DFT results

(10-1) CaLa2TiO6 surface in P2_1/c, no. 14, O termination above O and O; DFT (r2SCAN); filled surface states above valence top 0.32 eV; tensile surface stress averaged over directions 1.2 N/m
(001) NaMgF3 surface in Pnma, no. 62, 2 F termination above F; DFT (r2SCAN); filled surface states above valence top 0.62 eV; empty surface states below conduction bottom 0.52 eV; tensile surface stress averaged over directions 1.3 N/m
ScAlO3 perovskite in Pnma, (121) surface, ending in O over 2 O, O and O; DFT (r2SCAN); filled surface states above valence top 0.79 eV; empty surface states below conduction bottom 0.10 eV; tensile surface stress averaged over directions 2.3 N/m
RbVO3 in Pbcm, (120) surface, ending in 2 O over O; DFT (r2SCAN); filled surface states above valence top 0.52 eV; tensile surface stress averaged over directions 0.2 N/m
(331) vacancy-ordered double perovskite Cs2TeCl6 surface in Fm-3m, no. 225, 2 Cl (out of CsCl3) termination above CsCl (out of CsCl3) and Te; r²SCAN+rVV10; filled surface states above valence top 0.11 eV; tensile surface stress averaged over directions 0.0 N/m
(010) ordered MgSe0.75S0.25 surface in Pmn2_1, no. 31, Mg2Se2 termination above Mg2SeS; r²SCAN+rVV10; filled surface states above valence top 0.36 eV; tensile surface stress averaged over directions 0.1 N/m
(010) NaAlO2 surface in Pna2_1, no. 33, O termination above NaAl; DFT (r2SCAN); filled surface states above valence top 0.70 eV; empty surface states below conduction bottom 0.11 eV; tensile surface stress averaged over directions -0.2 N/m
LSO (Lu2SiO5), (001) facet, Lu termination above O; DFT (r2SCAN); filled surface states above valence top 0.31 eV; empty surface states below conduction bottom 1.11 eV; tensile surface stress averaged over directions 0.5 N/m
(010) olivine-type LiScSiO4 surface, a half layer of Li termination above O; DFT (r2SCAN); filled surface states above valence top 0.49 eV; tensile surface stress averaged over directions -0.5 N/m
Ca3(PO4)2 in R-3m, (01-12) surface, ending in O over Ca, O and P; DFT (r2SCAN); filled surface states above valence top 0.84 eV; empty surface states below conduction bottom 0.42 eV; tensile surface stress averaged over directions 1.4 N/m
petedunnite (CaZnSi2O6) in C2/c, no. 15, (110) facet, O termination above Zn; DFT (r2SCAN); filled surface states above valence top 0.16 eV; empty surface states below conduction bottom 0.35 eV; tensile surface stress averaged over directions 1.8 N/m
(001) orthorhombic SrSnO3 surface in Pnma, no. 62, 2 O termination above O; DFT (r2SCAN); filled surface states above valence top 0.35 eV; empty surface states below conduction bottom 0.30 eV; tensile surface stress averaged over directions 1.3 N/m